{"compound": "CuO6Rh2", "space_group": "P42/mnm, no. 136", "method": "r2SCAN+U", "net magnetic moment μ [μB/atom]": 0.00}
{"compound": "Cu2MnPt", "space_group": "I4/mmm, no. 139", "system": "moments aligned ↑↑↓", "method": "r2SCAN-L", "net magnetic moment μ [μB/atom]": 0.35}
{"compound": "Cu3F8Rh", "space_group": "P1, no. 1", "method": "r2SCAN+U", "net magnetic moment μ [μB/atom]": 0.17}
{"compound": "BeCu2SiTe4", "space_group": "Pmn21, no. 31", "method": "HSE06+D3", "net magnetic moment μ [μB/atom]": 0.00}
{"compound": "orthorhombic YFeO3", "space_group": "Pnma", "method": "PBE0", "remark": "in its own antiferromagnetic order", "net magnetic moment μ [μB/atom]": 0.00}
{"compound": "AsO5V", "space_group": "Pnma, no. 62", "method": "DFT-r2SCAN", "net magnetic moment μ [μB/atom]": 0.00}
{"compound": "Ir2MnTa", "space_group": "Pmmm, no. 47", "method": "DFT-PBEsol", "remark": "not the ground state", "net magnetic moment μ [μB/atom]": 0.00}
{"compound": "Ba2RuPbS6", "space_group": "P4/mmm", "system": "at 4 GPa", "method": "DFT-PBEsol", "net magnetic moment μ [μB/atom]": 0.30}
{"compound": "Ag2Rb2S4U", "space_group": "C2/m, no. 12", "method": "r2SCAN+rVV10", "net magnetic moment μ [μB/atom]": 0.22}
{"compound": "B2 MnRh", "system": "120° magnetic spiral", "method": "AM05", "net magnetic moment μ [μB/atom]": 0.00}
{"compound": "Fe2AlSb", "space_group": "P-3m1", "method": "r2SCAN+rVV10", "remark": "the magnetic order is undecided", "net magnetic moment μ [μB/atom]": 1.21}
{"compound": "K11La13N2S23", "space_group": "Pm, no. 6", "method": "DFT-r2SCAN", "net magnetic moment μ [μB/atom]": 0.00}
{"compound": "Mn2Pd9Sb", "space_group": "P4/mmm, no. 123", "method": "DFT-r2SCAN", "net magnetic moment μ [μB/atom]": 0.80}
{"compound": "CoCuFeS4Zn", "space_group": "I-4, no. 82", "method": "r2SCAN+rVV10", "net magnetic moment μ [μB/atom]": 0.25}
{"compound": "Ti5Co4Al", "space_group": "P4/mmm", "method": "DFT-r2SCAN", "remark": "doubtful", "net magnetic moment μ [μB/atom]": 0.39}
{"compound": "Cl3Ti", "space_group": "P31, no. 144", "method": "r2SCAN+U+rVV10", "net magnetic moment μ [μB/atom]": 0.00}